Calculated properties

Crystal & Symmetry & Functional & Result \\
\hline
C12H12ClN3O5 & P-1 & r2SCAN+rVV10 & distance to the next valence band 0.10 eV \\
GdAg8Hg16Ga7S32 & P-42m & r²SCAN & density 6.19 g/cm³; energy above competing phases 36 meV/atom; cohesive energy 2.78 eV/atom \\
AgAlO2 & R-3m & a learned potential, quasi-harmonic to first order, on a structure that the potential relaxed and DFT didn't & thermal expansion along c at 300 K by a learned potential 4.0 10⁻⁶/K \\
Ta2Ru5CuB2 & P4/mbm & r²SCAN & states at the Fermi level 0.62 per eV per atom \\